Calculations on the cesium dysprosium chloride Cs2DyCl5 (#62) with r²SCAN+rVV10 (remark: has imaginary modes) yield a most negative phonon frequency of -13 cm⁻¹ and a maximum phonon wavenumber of 300 cm⁻¹. Calculations on α-Al (100) on top of B2 ErMg (100) with r²SCAN+rVV10 yield a W_sep of 2.42 J/m2, a shortest distance across the interface of 2.90 angstrom and a contact potential difference (CPD) of 1.21 eV. With r2SCAN meta-GGA, we obtain for InScTeO6 (#163) a principal EFG component Vzz at the Sc site of 3.19 ×10²¹ V/m², an EFG asymmetry parameter η at the Sc site of 0.00, an abs(CQ) for Sc of 17.0 MHz, a max. NQR freq. (Sc) of 3.64 MHz, a principal EFG component Vzz at the In site of 0.99 ×10²¹ V/m² and an EFG asymmetry parameter η at the In site of 0.00. With r2SCAN meta-GGA, we obtain for GaAl2N3 (Cc) (at 300 K) a wavenumber below which modes carry 50% of the heat in a polycrystal with 100 nm grains of 156 cm⁻¹ and a wavenumber below which modes carry 90% of the heat in a polycrystal with 100 nm grains of 363 cm⁻¹.